Calculated properties

Ag2ScZr2S6 in P-31m by r²SCAN -> plasma frequency ωp 2.38 eV, rms band velocity at the Fermi level 3.52 ×10⁵ m/s, ρ0 × λ 32.7 ×10⁻¹⁶ Ω m², minimum plasma energy ħω_p 1.70 eV, largest principal value of ωp 2.66 eV, resistivity × MFP along the best axis 27.2 ×10⁻¹⁶ Ω m²
CuMg30AlO32 in P4/mmm, at 600 K by r²SCAN -> ω at 50% κph accumulation 70 1/cm, ω at 90% κph accumulation 335 1/cm
ordered NaI0.5Cl0.5 in R-3m, no. 166 by r2SCAN+rVV10 -> average QTAIM charge of Na 0.87 e, average QTAIM charge of I -0.85 e, average QTAIM charge of Cl -0.90 e
LN-type TiZnO3, +1.6% axial strain along [1-100] at fixed cross-section by DD-RSH-CAM -> calculated VBM–CBM gap 5.80 eV; vs expt.: unstrained TiZnO3 (R-3): band gap 3.06 eV
MoPd3 intermetallic in R-3m, no. 166 by r²SCAN -> second-order elastic constant C13 118.5 GPa, second-order elastic constant C33 366.8 GPa, second-order elastic constant C44 63.10 GPa, isotropic Poisson ratio (VRH) 0.377, polycrystalline P-wave velocity 4.944 km s⁻¹, transverse sound velocity vt of the polycrystalline aggregate 2.200 km s⁻¹
ScAs3S6 in P2_1/m, no. 11 by r2SCAN+rVV10 -> bulk modulus 29 GPa
CaY2PtO6 (calcium yttrium platinum oxide) in P2_1/c, no. 14 by r²SCAN -> εs 19.8
La2Sc3Ge4 (lanthanum scandium germanide) in P2_1/c, no. 14 by r²SCAN -> distance between the nearest scandium and germanium atoms 2.76 angstrom, distance between the nearest lanthanum and germanium atoms 3.00 angstrom
Pa3Te (protactinium telluride) in Pm-3m, no. 221 by r²SCAN (remark: with spin-orbit coupling) -> energy relative to the most stable decomposition products 54 meV/atom
Cu2NiF5 (copper nickel fluoride) in Cmcm, no. 63 by r2SCAN+U -> logarithmic derivative of the magnetic moment with respect to volume 0.04, bulk modulus B 74.1 GPa
Li2BaI4 (lithium barium iodide) in C2/m, no. 12 by PET-OMat-S (machine-learned potential) -> softest optical mode frequency at q = 0 (negative if unstable) 19.38 1/cm
SrFeAgP (strontium iron silver phosphide) in P4/nmm, no. 129 by r²SCAN (remark: metallic, and in good metals electrons carry most of the heat) -> bulk/shear modulus ratio 2.24, compressional wave velocity 4.05 km s⁻¹, S-wave velocity VS 2.14 km s⁻¹, average sound speed v_avg 2.39 km s⁻¹, ΘD 259 K, minimum lattice thermal conductivity 0.61 W/m-K